Compound, Symmetry, Method, Remark, Result
SnGeS2, Pmc21, r2SCAN+rVV10, -, largest principal effective mass of holes 1.04 m_0; vertical energy spacing from the valence band edge to the next band below 0.40 eV; minimum interband spacing to the next-higher band over near-edge electron states 0.30 eV; closest approach in energy of the top valence band to the next lower band around the VBM 0.25 eV; energy separation between the CBM and the opposite-spin conduction band edge 0.00 eV; splitting between the spin-up and spin-down valence band maxima 0.00 eV
chalcopyrite CuBS2, -, r2SCAN+rVV10, -, largest principal effective mass of holes 0.98 m_0; vertical energy spacing from the valence band edge to the next band below 0.27 eV; minimum interband spacing to the next-higher band over near-edge electron states 1.15 eV; closest approach in energy of the top valence band to the next lower band around the VBM 0.23 eV
In2S3 (indium(III) sulfide), No. 160, DFT (r2SCAN), -, largest principal effective mass of holes 3.74 m_0; vertical energy spacing from the valence band edge to the next band below 0.09 eV; minimum interband spacing to the next-higher band over near-edge electron states 1.97 eV; closest approach in energy of the top valence band to the next lower band around the VBM 0.00 eV; r2SCAN hole effective mass averaged in the layer plane 1.71 m_0
ThNCl (thorium nitride chloride), No. 129, r2SCAN+rVV10, or more, largest principal effective mass of holes 50 m_0
Ca2HfP2Br2, No. 166, r2SCAN+rVV10, or more, largest principal effective mass of holes 50 m_0
CrSb2S4I, No. 12, r2SCAN+rVV10, or more, largest principal effective mass of holes 50 m_0
KSnAs, P63mc, r2SCAN+rVV10, -, largest principal effective mass of holes 1.76 m_0; vertical energy spacing from the valence band edge to the next band below 0.83 eV; minimum interband spacing to the next-higher band over near-edge electron states 0.56 eV; closest approach in energy of the top valence band to the next lower band around the VBM 0.68 eV; energy separation between the CBM and the opposite-spin conduction band edge 0.00 eV; splitting between the spin-up and spin-down valence band maxima 0.00 eV
ZnZr(BO3)2, R-3, DFT (r2SCAN), -, largest principal effective mass of holes 2.34 m_0; vertical energy spacing from the valence band edge to the next band below 0.52 eV; minimum interband spacing to the next-higher band over near-edge electron states 0.02 eV; closest approach in energy of the top valence band to the next lower band around the VBM 0.39 eV; energy separation between the CBM and the opposite-spin conduction band edge 0.00 eV; splitting between the spin-up and spin-down valence band maxima 0.00 eV
ordered Ta0.5Nb0.5S3, No. 2, r2SCAN+rVV10, -, largest principal effective mass of holes 9.24 m_0; vertical energy spacing from the valence band edge to the next band below 0.67 eV; minimum interband spacing to the next-higher band over near-edge electron states 0.05 eV; closest approach in energy of the top valence band to the next lower band around the VBM 0.04 eV; average in-plane me* 0.41 m_0
Ga2Se3, R3m, r2SCAN+rVV10, -, largest principal effective mass of holes 8.74 m_0; vertical energy spacing from the valence band edge to the next band below 0.51 eV; minimum interband spacing to the next-higher band over near-edge electron states 0.85 eV; closest approach in energy of the top valence band to the next lower band around the VBM 0.21 eV; avg. intralayer hole eff. mass 0.43 m_0
AgSH (silver hydrosulfide), No. 160, r2SCAN+rVV10, -, largest principal effective mass of holes 11.74 m_0; vertical energy spacing from the valence band edge to the next band below 0.29 eV; smallest vertical energy difference between the electron band and the next band near the CB edge 4.39 eV; closest approach in energy of the top valence band to the next lower band around the VBM 0.00 eV; energy separation between the CBM and the opposite-spin conduction band edge 0.00 eV; splitting between the spin-up and spin-down valence band maxima 0.00 eV
Tl2ZnSe2, No. 115, r2SCAN+rVV10, -, largest principal effective mass of holes 0.45 m_0; vertical energy spacing from the valence band edge to the next band below 0.71 eV; minimum interband spacing to the next-higher band over near-edge electron states 1.30 eV; closest approach in energy of the top valence band to the next lower band around the VBM 0.48 eV; energy separation between the CBM and the opposite-spin conduction band edge 0.00 eV; splitting between the spin-up and spin-down valence band maxima 0.00 eV
NaGe2H2(OH), No. 164, r2SCAN+rVV10, or more, largest principal effective mass of holes 50 m_0
Sn4Se3I2, P-3m1, r2SCAN+rVV10, -, largest principal effective mass of holes 0.23 m_0; vertical energy spacing from the valence band edge to the next band below 1.04 eV; minimum interband spacing to the next-higher band over near-edge electron states 0.67 eV; closest approach in energy of the top valence band to the next lower band around the VBM 0.87 eV; avg. intralayer hole eff. mass 0.10 m_0
Li3CdZn2Sb3, Imm2, DFT (r2SCAN), -, largest principal effective mass of holes 0.29 m_0; vertical energy spacing from the valence band edge to the next band below 0.00 eV; minimum interband spacing to the next-higher band over near-edge electron states 0.42 eV; closest approach in energy of the top valence band to the next lower band around the VBM 0.00 eV; mean effective mass m* of the heavier charge carrier 0.27 m_0
ordered MnSe0.75S0.25, No. 25, r2SCAN+rVV10, -, largest principal effective mass of holes 0.64 m_0; vertical energy spacing from the valence band edge to the next band below 0.02 eV; minimum interband spacing to the next-higher band over near-edge electron states 0.00 eV; closest approach in energy of the top valence band to the next lower band around the VBM 0.02 eV
SnP2S6, No. 146, r2SCAN+rVV10, -, largest principal effective mass of holes 48.664 m_0; vertical energy spacing from the valence band edge to the next band below 0.12 eV
LiSbS2, No. 227, DFT (r2SCAN), -, largest principal effective mass of holes 1.18 m_0; hole DOS mass 7.21 m_0; vertical energy spacing from the valence band edge to the next band below 0.59 eV; closest approach in energy of the top valence band to the next lower band around the VBM 0.04 eV; heaviest directional mass among electrons and holes 1.18 m_0
Sr4SnS5, No. 87, r2SCAN+rVV10, -, largest principal effective mass of holes 12.31 m_0; vertical energy spacing from the valence band edge to the next band below 1.79 eV; minimum interband spacing to the next-higher band over near-edge electron states 0.62 eV; closest approach in energy of the top valence band to the next lower band around the VBM 1.53 eV
zinc-blende Ge0.5Si0.5, -, r2SCAN+rVV10, -, largest principal effective mass of holes 0.25 m_0; vertical energy spacing from the valence band edge to the next band below 0.00 eV; minimum interband spacing to the next-higher band over near-edge electron states 0.31 eV; closest approach in energy of the top valence band to the next lower band around the VBM 0.00 eV; electron Fermi surface complexity factor 8.5
TiSnO3, P-31m, r2SCAN+rVV10, -, largest principal effective mass of holes 1.29 m_0; vertical energy spacing from the valence band edge to the next band below 1.74 eV; minimum interband spacing to the next-higher band over near-edge electron states 0.01 eV; closest approach in energy of the top valence band to the next lower band around the VBM 1.49 eV; avg. intralayer hole eff. mass 1.29 m_0
LuBr3 (lutetium bromide), No. 148, DFT (r2SCAN), -, largest principal effective mass of holes 3.51 m_0; hole DOS mass 2.20 m_0; vertical energy spacing from the valence band edge to the next band below 0.14 eV; closest approach in energy of the top valence band to the next lower band around the VBM 0.05 eV
BaCuInSe3, No. 63, DFT (r2SCAN), -, largest principal effective mass of holes 4.55 m_0; vertical energy spacing from the valence band edge to the next band below 0.11 eV; minimum interband spacing to the next-higher band over near-edge electron states 1.26 eV; closest approach in energy of the top valence band to the next lower band around the VBM 0.00 eV; energy separation between the CBM and the opposite-spin conduction band edge 0.00 eV; splitting between the spin-up and spin-down valence band maxima 0.00 eV
InS (indium monosulfide), No. 12, DFT (r2SCAN), -, largest principal effective mass of holes 1.60 m_0; hole DOS mass 1.23 m_0; vertical energy spacing from the valence band edge to the next band below 0.75 eV; closest approach in energy of the top valence band to the next lower band around the VBM 0.20 eV